First-principles data

When monoclinic BaRh2Bi2 (P2_1/m, monoclinic) is calculated with r2SCAN+rVV10, the single-crystal elastic constant C11 is 126 GPa, the single-crystal elastic constant C12 is 60.0 GPa, the single-crystal elastic constant C13 is 69.7 GPa, the single-crystal elastic constant C22 is 132 GPa, the single-crystal elastic constant C23 is 72.8 GPa and the single-crystal elastic constant C33 is 115 GPa.